[r2SCAN with HSE06 band edges] SrBe3O4 (P-62c), Be(i) center: (1+/2+) thermodynamic transition level above the valence band edge = 3.45 eV, (1+/2+) thermodynamic transition level below the conduction band edge = 2.27 eV, (0/1+) thermodynamic transition level above the valence band edge = 4.05 eV, (0/1+) thermodynamic transition level below the conduction band edge = 1.67 eV, (1−/0) thermodynamic transition level above the valence band edge = 5.36 eV, (1−/0) thermodynamic transition level below the conduction band edge = 0.36 eV
[DD-RSH-CAM] Zn(NH3)CO3 (Pna21), interstitial O: (1−/0) thermodynamic transition level above the valence band edge = 5.32 eV, (1−/0) thermodynamic transition level below the conduction band edge = 3.60 eV